Computed values

F6 Mo1 Na1 Tl2 (Fm-3m) | PET-OMat-S (machine-learned potential) | unit cell volume 684.4 Å³ | number of formula units Z 4
Ca6 F1 Ge2 N1 (Fm-3m) | r²SCAN | unit cell volume (Z = 4) 869.6 Å³
Zn3Ga7Ge3N13 (P63) | r²SCAN | unit-cell volume 593.3 Å³ | number of formula units Z 2
ordered Hf0.75Zr0.25O2 (P1) | PBEsol | cell volume 137.7 Å³ | number of atoms in the cell 12 | volume per atom 11.47 Å³
As3 Ga4 In1 Sb2 (Imm2) | PBEsol | volume of the unit cell 521.9 Å³ | number of formula units Z 2
Co2 Cu1 Si2 (P4/mbm) | r²SCAN | unit cell volume 110.2 Å³ | number of atoms in the cell 10
Ni1 Pt1 Si2 V2 (R3m) | SCAN | unit-cell volume (hexagonal axes) 263.4 Å³ | number of atoms in the cell 18
Ag2 Cd1 I4 (P-42m) | GFN1-xTB (tight binding) | unit cell volume 268.4 Å³ | number of atoms in the cell 7 | volume per atom 38.34 Å³
Au2 Cl4 Zn1 (I-42m) | HSE06 | unit cell volume (Z = 2) 397.6 Å³ | volume per atom 28.40 Å³
Al1 Ga3 In1 N5 (R3m) | PET-OMat-S (machine-learned potential) | unit cell volume (hexagonal axes) 370.6 Å³ | number of formula units Z 3
Mn1 Ru5 Si4 (P4/mmm) | PBEsol (remark: not the ground state) | unit cell volume 124.5 Å³ | number of formula units Z 1
I6 In2 Rb1 Y1 (R3) | PBEsol | conventional cell volume (hexagonal axes) 1364 Å³ | number of formula units Z 3 | volume per atom 45.46 Å³
hexagonal close-packed Zr | PBE | volume of the conventional unit cell (2 atoms) 46.82 Å³ | volume per atom 23.41 Å³
Hg1 S1 Te1 Zn1 (R3m) | PBEsol | unit-cell volume (hexagonal axes) 318.2 Å³ | number of atoms in the cell 12 | volume per atom 26.51 Å³
Ni2 Pd1 Pt1 (C2/m) | PBEsol | unit cell volume (Z = 2) 102.8 Å³ | volume per atom 12.85 Å³
C4H6Te2 (Fdd2) | r2SCAN+D3(BJ) | conventional cell volume 1487 Å³ | number of formula units Z 8 | volume per atom 15.49 Å³